Computed values

film of orthorhombic perovskite BaTiO3(010) on Bi2MgO6(110) by r²SCAN+rVV10 → work of separation 1.51 J m-2, shortest interfacial contact distance 2.10 angstrom, interface dipole barrier -1.47 eV